{"formula": "SrPdF6", "sg": "R-3m", "xc": "DFT-PBEsol", "unit-cell volume (hexagonal axes, 24 atoms) [Å³]": 313.2, "volume per atom [Å³]": 13.05}
{"formula": "FeGa2Te4", "sg": "P-42m", "xc": "DFT-PBE", "unit cell volume (7 atoms) [Å³]": 217.6}
{"formula": "Nb3V7O20", "sg": "Cm", "xc": "DFT-r2SCAN", "volume of the conventional unit cell [Å³]": 628.2, "number of formula units Z": 2}
{"formula": "Ti3TaTl2C2", "sg": "P3m1", "xc": "DFT-HSE06", "volume of the unit cell (Z = 1) [Å³]": 121.2}
{"formula": "KAlSbH", "sg": "R3m", "xc": "DFT-PBEsol", "volume of the conventional unit cell (hexagonal axes) [Å³]": 307.4, "number of atoms in the cell": 12, "volume per atom [Å³]": 25.61}
{"formula": "Nb2Ni", "sg": "Fmmm", "xc": "DFT-HSE06", "cell volume V (Z = 4) [Å³]": 182.5}
{"formula": "Ag2ZnAlS4", "sg": "I-4", "xc": "DFT-r2SCAN", "cell volume (Z = 2) [Å³]": 338.9}
{"formula": "PtNiGeSi", "sg": "Pm", "xc": "DFT-PBE", "cell volume V [Å³]": 116.7, "number of formula units Z": 2}
{"formula": "Hf2MoRu", "sg": "P4/mmm", "xc": "DFT-PBEsol", "cell volume [Å³]": 67.98, "number of atoms in the cell": 4, "volume per atom [Å³]": 17.00}
{"formula": "Ca2MgH6", "sg": "P-3m1", "xc": "OFR2", "unit cell volume [Å³]": 90.45, "number of formula units Z": 1}
{"formula": "LiBi4Sb4InTe14", "sg": "P2/m", "xc": "MACE-MPA-0+D3(BJ) (machine-learned potential)", "unit cell volume (Z = 1) [Å³]": 761.9}
{"formula": "WMoO6", "sg": "P4mm", "xc": "MACE-MPA-0 (machine-learned potential)", "unit cell volume [Å³]": 116.6, "number of formula units Z": 1}
{"formula": "Ni2SeS", "sg": "Pmmn", "xc": "r²SCAN+rVV10", "unit cell volume [Å³]": 119.0, "number of atoms in the cell": 8, "volume per atom [Å³]": 14.87}
{"formula": "LuNiB4", "sg": "Pbam", "xc": "DFT-r2SCAN", "volume of the conventional unit cell (24 atoms) [Å³]": 220.6, "volume per atom [Å³]": 9.190}
{"formula": "cubic perovskite KSnI3", "sg": "Pm-3m", "xc": "DFT-r2SCAN", "unit cell volume [Å³]": 237.7, "number of formula units Z": 1}
{"formula": "Co5Al", "sg": "P-62m", "xc": "DFT (LDA)", "unit-cell volume (Z = 1) [Å³]": 62.50, "volume per atom [Å³]": 10.42}
{"formula": "Mg4SeTe3", "sg": "Pmm2", "xc": "DFT-PBEsol", "unit cell volume [Å³]": 251.4, "number of formula units Z": 1}
{"formula": "Ga2SnO4", "sg": "Ama2", "xc": "DFT-r2SCAN", "unit cell volume (Z = 4) [Å³]": 417.5}
{"formula": "MgPdNiIn", "sg": "F-43m", "xc": "PET-OMat-S (machine-learned potential)", "cell volume (Z = 4) [Å³]": 256.1, "volume per atom [Å³]": 16.01}
{"formula": "Ca4MnO5", "sg": "I4/m", "xc": "r²SCAN+U", "unit cell volume [Å³]": 263.8, "number of formula units Z": 2}
{"formula": "zinc-blende NbN", "sg": "F-43m", "xc": "DFT-PBE", "unit-cell volume (Z = 4) [Å³]": 108.2}
{"formula": "TiSe2", "sg": "P21/c", "xc": "LAK", "unit cell volume (Z = 4) [Å³]": 264.3}
{"formula": "ZrV2Pd8", "sg": "C2/m", "xc": "DFT-r2SCAN", "unit-cell volume [Å³]": 334.8, "number of formula units Z": 2}
{"formula": "Hf3TaC4", "sg": "P4/mmm", "xc": "DFT-r2SCAN", "cell volume [Å³]": 96.75, "number of atoms in the cell": 8}